{"compound": "Cl6 K1 Li2 V1", "space_group": "R-3, No. 148", "method": "r2SCAN+U+rVV10", "electron band mass [m0]": 12.00}
{"compound": "Cd3 Hg2 Mg1 S3 Te3", "space_group": "P31m, No. 157", "method": "r2SCAN", "electron band mass [m0]": 0.10}
{"compound": "KTlCdCl6", "space_group": "P312", "method": "r2SCAN+rVV10", "electron band mass [m0]": 0.97}
{"compound": "Ac1 F4 Tl1", "space_group": "I41/amd, No. 141", "method": "r2SCAN", "electron band mass [m0]": 0.76}